{"formula": "Zn₄CdSe₂Te₃", "sg": "#8", "case": "(010) slab, 8.5 Å film", "xc": "r2SCAN", "E_vac − E_CBM [eV]": 3.5}
{"formula": "orthorhombic Sb₂Se₃", "case": "(100) slab, terminated by Se over Sb, from the bulk band edges", "xc": "r²SCAN+rVV10", "E_vac − E_CBM [eV]": 4.2, "expt.": "Sb2Se3 (Pnma): surface electron affinity 4.15 eV"}